First-principles data

r2SCAN+rVV10 shifted to the HSE06 gap predicts that monoclinic C12H4Cl8CrN2 (C2/c, no. 15) has a refractive index at 589 nm (at 33° from a) of 1.96, a refractive index at 589 nm (along b) of 2.92 and a refractive index at 589 nm (at 26° from c) of 3.22. r2SCAN predicts that orthorhombic CsO6PuTa (Imma, no. 74) has a net moment of 0.00 μB/atom.